## HfGe2SiO8 in Pmmm
PBEsol results
cell volume V: 118.8 Å³
number of atoms in the cell: 12

## ZrCu$_{2}$Al in P6$_{3}$/mmc, No. 194
r2SCAN results
cell volume V (Z = 2): 122.1 Å³

## CsSnI$_{2}$Br in P4/mmm, No. 123
LDA results
cell volume V: 208.0 Å³
number of atoms in the cell: 5

## ZrTi$_{2}$SSe$_{5}$ in Cm, No. 8
r2SCAN+rVV10 results
cell volume V (18 atoms): 411.3 Å³

## Zr7Ti(P2O7)8 in P-1
PBE0 results
cell volume V: 1186 Å³
number of atoms in the cell: 80

## Ir$_{3}$Te$_{6}$I$_{2}$ in R-3, No. 148
r2SCAN results
cell volume V (hexagonal axes, 33 atoms): 863.3 Å³

## ZrMoC$_{2}$ in R-3m, No. 166
PBE results
cell volume V (hexagonal axes): 138.6 Å³
number of atoms in the cell: 12
volume per atom: 11.55 Å³

## CoInSi in P2$_{1}$/m, No. 11
r2SCAN+rVV10 results
cell volume V (Z = 2): 91.27 Å³
volume per atom: 15.21 Å³